First-principles data

compound  space group  system  theory  remark  result
monoclinic zirconia  P2$_{1}$/c  pair made of carbon substituting for oxygen and fluorine substituting for oxygen  HSE06  -  M$_{tot}$ (q = +5) 0 μ_B; M$_{tot}$ (q = -1) 0 μ_B
Mo8 Ti1  C2/m  (100) surface, 6.0 Å film  HSE06  -  work function φ 3.98 eV
calcium ferrite-type MgAl2O4  Pnma  at 600 K  r2SCAN  -  median group velocity of heat-carrying phonons along the direction of highest thermal conductivity 3.6 km/s; median phonon lifetime (heat-carrying modes, κ$_{max}$ direction) 0.56 ps
V4O7F5  P1  -  HSE06  -  theoretical electronic band gap 2.51 eV
LaCoPdSb2  P4/nmm  -  HSE06  -  N(E) within ~0.2 eV of E$_{F}$ 0.310 states/eV per atom
Y6Pd5Au  Immm  -  r2SCAN  -  shear modulus of elasticity 33.0 GPa; E-modulus 88.9 GPa; Poisson's ratio ν 0.35; calculated density 8.06 g/cm³; hydrostatic bulk modulus 96.6 GPa; universal anisotropy 0.03
Ag1 Ga2 La6  Immm  -  r2SCAN  -  maximum ρλ over the transport axes 47.3 ×10⁻¹⁶ Ω m²; spin polarization P of the electric current 10 %
Ba6 Ga1 N1  R$\bar{3}$  -  r2SCAN  -  2p orbital population per N atom (occupied states) 4.8; barycentre of the filled part of the N 2p band referenced to the Fermi energy -2.06 eV
Mg2ZnCdSe4  Cm  +3% biaxial strain in the (010) plane, other dimensions held  HISS  -  theoretical E$_{g}$^dir 2.683 eV
Mg6CdO7  R-3m  on the lattice of Mg6ZnO7  HSE06  -  theoretical electronic band gap 4.41 eV
ordered Hf$_{0.75}$Zr$_{0.25}$O$_{2}$  P1  nitrogen substituting for oxygen, site 1a at 0.81 0.75 0.74  r2SCAN with HSE06 band edges  -  emission bandwidth at room temperature for electron capture by a center of charge 0 0.70 eV
amorphous Si75La25 oxynitride with 67% N  -  -  r2SCAN+rVV10  a learned potential made the glass; this method failed its lab check; its conductivities tend to be low  Allen-Feldman thermal conductivity at room temperature 0.827 W m⁻¹ K⁻¹; thermal diffusivity α at room temperature 0.414 mm²/s